NiS2 (Pnnm)
functional: DFT-r2SCAN
calculated minimum direct energy gap: 0.51 eV

Ar2K2PtS2 (Cmmm)
functional: DFT-HSE06
calculated minimum direct energy gap: 1.94 eV

Cs2LuInF6 (Fm-3m)
functional: DFT-HSE06
calculated minimum direct energy gap: 5.07 eV

SiBr2 (P-1)
functional: r2SCAN+D4
calculated minimum direct energy gap: 2.40 eV

BaSnN2 (R-3m)
functional: DFT-HSE06
calculated minimum direct energy gap: 1.87 eV

NaBaSb (P-62m)
functional: DFT-PBE
calculated minimum direct energy gap: 0.83 eV

KCaBr3 (Pnma)
functional: DFT-HSE06
calculated minimum direct energy gap: 5.98 eV

Cs2PoBr6 (Fm-3m)
functional: r2SCANh
calculated minimum direct energy gap: 3.63 eV
crystallographic density Dx: 4.58 g/cm^3
expt.: density 4.75 g/cm³ (face-centered cubic)

Na2ZnGeSe4 (I-4)
functional: DFT-HSE06
calculated minimum direct energy gap: 2.64 eV

Ca2HgO3 (R-3m)
functional: DFT-HSE06
calculated minimum direct energy gap: 3.93 eV

Ca2Ag3Bi3S8 (R-3m)
functional: DFT-HSE06
calculated minimum direct energy gap: 2.22 eV

Li2CrO3 (Immm)
functional: DFT-HSE06
calculated minimum direct energy gap: 1.18 eV
crystallographic density Dx: 3.91 g/cm^3

Ca6Ga7Nb3O24 (R-3c)
functional: DFT-HSE06
calculated minimum direct energy gap: 4.24 eV

antiperovskite Ca3PbO
functional: r2SCAN+rVV10
calculated minimum direct energy gap: 0.16 eV

HgPt2I6 (P-1), spin polarization neglected
functional: r2SCAN+rVV10
calculated minimum direct energy gap: 1.40 eV

LiB6C (Amm2)
functional: DFT-r2SCAN
calculated minimum direct energy gap: 1.77 eV

KNa2BP2 (I4/mmm)
functional: r2SCANh
calculated minimum direct energy gap: 2.63 eV
crystallographic density Dx: 1.70 g/cm^3

BiCd2I7 (P-1)
functional: DFT-HSE06
calculated minimum direct energy gap: 3.08 eV

YSnF7 (P2_1/c)
functional: DFT-HSE06
calculated minimum direct energy gap: 7.67 eV
calculated SOC-corrected band gap: 7.67 eV

BaHPO4·H2O (P1)
functional: DFT-HSE06
calculated minimum direct energy gap: 7.29 eV

LiLa2NbO6 (P21/c)
functional: DFT-HSE06
calculated minimum direct energy gap: 5.17 eV

RbMnAlF6 (Imma)
functional: r2SCAN+U
calculated minimum direct energy gap: 4.34 eV

PICl6 (P1)
functional: r2SCAN+D4
calculated minimum direct energy gap: 2.29 eV

Sr2VN3 (C2/c)
functional: DFT-HSE06
calculated minimum direct energy gap: 2.55 eV

BaGeAs2 (I-42d)
functional: DFT-HSE06
calculated minimum direct energy gap: 1.01 eV

ordered CsInI0.5Br2.5 (I4)
functional: DFT-HSE06
calculated minimum direct energy gap: 1.96 eV

ThIrSb (F-43m)
functional: r2SCAN+D4
calculated minimum direct energy gap: 0.60 eV

NaCuSe (P4/nmm)
functional: r2SCAN+rVV10
calculated minimum direct energy gap: 0.58 eV

TlAuS (Pmma)
functional: DFT-HSE06
calculated minimum direct energy gap: 0.88 eV

MgSn2WO6 (R3m)
functional: DFT-HSE06
calculated minimum direct energy gap: 3.20 eV
crystallographic density Dx: 6.80 g/cm^3
decomposition energy ΔEd (compound minus competing phases): 158 meV atom⁻¹

Cu2ZnSiTe4 (I-42m)
functional: HSE06+D3
calculated minimum direct energy gap: 1.31 eV
crystallographic density Dx: 5.95 g/cm^3
decomposition energy ΔEd (compound minus competing phases): -6 meV atom⁻¹
expt.: band gap 1.47 eV (stannite, 300 K, direct), density 5.77 g/cm³ (stannite, 300 K, X-ray)

corundum-type In2O3 (R-3c)
functional: DFT-HSE06
calculated minimum direct energy gap: 2.78 eV
crystallographic density Dx: 7.27 g/cm^3
decomposition energy ΔEd (compound minus competing phases): 26 meV atom⁻¹
expt.: density 7.311 g/cm³ (hexagonal); In2O3 (cubic bixbyite, Ia-3): optical gap 3.75 eV